DFT results

1. ullmannite-type IrSbSe (P2₁3), As substituting for Se, at the chemical potential limit most favorable to the defect: r2SCAN with HSE06 band edges formation energy (charge 0, Fermi level at VBM) 1.27 eV, formation energy (charge -1, Fermi level at VBM) 1.28 eV